Within rVV10, vulcanite CuTe is found to have a unit cell volume (4 atoms) of 94.54 Å³. LaEuOF3 in P4/nmm was studied in r2SCAN, where its unit cell volume (12 atoms) equals 194.5 Å³ and its volume per atom equals 16.21 Å³. MnReB8 in P2/m, monoclinic was studied in r2SCAN, where its unit cell volume equals 77.63 Å³ and its number of atoms in the cell equals 10. Within PET-OMat-S (machine-learned potential), HfZrAsP in R3m, rhombohedral is found to have a unit cell volume (hexagonal axes) of 230.2 Å³, a number of formula units Z of 3 and a volume per atom of 19.18 Å³. zinc-blende ZnSe in F-43m was studied in r2SCAN+D3(BJ), where its unit cell volume equals 178.9 Å³ and its number of atoms in the cell equals 8. LaCoC2 in Cc was studied in MACE-MPA-0 (machine-learned potential), where its unit cell volume equals 217.6 Å³ and its number of atoms in the cell equals 16. CaHo8Cu8Pb7 in Fmm2, orthorhombic was studied in r2SCAN, where its unit cell volume equals 2171 Å³ and its number of formula units Z equals 4. Within r2SCAN, AgCu2Al in R3m is found to have a unit cell volume (hexagonal axes, 24 atoms) of 327.6 Å³.